First-principles data

| formula | symmetry | system | functional | remark | result |
|---|---|---|---|---|---|
| W₃V gate on a-SiO₂ | - | - | r²SCAN with HSE06 band edges | a learned potential made the glass; doubtful | Schottky barrier to the valence band 5.187 eV |
| Nb₃O₂₄Sc₁₁ | No. 1 | - | r²SCAN with spin–orbit coupling | - | valence-band spin-splitting energy 2 meV; spin-orbit-induced spin splitting in the conduction band 0.00 meV |
| ScCoGe | Pnma | (101) surface | r²SCAN | - | surface energy γ 1.43 J m-2 |
| NbPdCu | I4mm | - | r²SCAN | - | heat of formation -0.13 eV per atom |
| At₄Pa | No. 12 | - | r²SCAN+rVV10 | - | Pa 6d PDOS per atom integrated over occupied states 2.5; DOS-weighted average of E − E_VBM over occupied Pa 6d states -3.49 eV; Pa 5f PDOS per atom integrated over occupied states 1.8; DOS-weighted average of E − E_VBM over occupied Pa 5f states -0.76 eV; At 6p PDOS per atom integrated over occupied states 5.1; DOS-weighted average of E − E_VBM over occupied At 6p states -2.36 eV |
| Ag₂NbO₆Sb | No. 12 | - | SCAN | - | heat of formation -1.57 eV per atom |
| Gd₅Pt₃ | No. 193 | - | r²SCAN | - | magnetic moment per atom 4.75 μB/atom |
| CoMnTi | No. 74 | - | r²SCAN | - | plasma frequency 3.32 eV; rms Fermi velocity ⟨v_F²⟩^(1/2) 3.31 ×10⁵ m/s; bulk resistivity × electron mean free path 16.4 ×10⁻¹⁶ Ω m²; ωp,min 3.02 eV; largest principal value of ωp 3.58 eV; resistivity × MFP along the best axis 14.5 ×10⁻¹⁶ Ω m² |
| Hf3N | P6322 | - | r²SCAN | - | dimensionless electron–phonon coupling (EPC) strength λ 0.23; proportion of the total e-ph coupling strength λ carried by the three lowest-lying branches 38 %; superconducting transition temperature 0.00 K; superconducting Tc from anisotropic theory 0.00 K; electronic specific heat coefficient γ including electron-phonon enhancement 2.5 mJ/(K² mol of formula units); total DOS at the Fermi level (both spins) 0.22 per eV per atom |
| AlBeH₆K | No. 149 | - | r²SCAN shifted to the HSE06 gap | - | ordinary refractive index at 589 nm 1.88; refractive index n in the crystallographic c direction at λ = 589 nm 1.76 |
| alpha-Ga2O3 | R-3c | - | r²SCAN | - | highest polar longitudinal optical phonon frequency 704 1/cm |
| BaS₃ | No. 113 | electrons as charge carriers | r²SCAN with spin–orbit coupling | - | S at carrier concentration 1e+18 cm⁻³ and T = 900 K -687 μV K⁻¹; S at carrier concentration 1e+19 cm⁻³ and T = 900 K -490 μV K⁻¹; S at carrier concentration 1e+20 cm⁻³ and T = 900 K -297 μV K⁻¹; S at carrier concentration 1e+21 cm⁻³ and T = 900 K -134 μV K⁻¹ |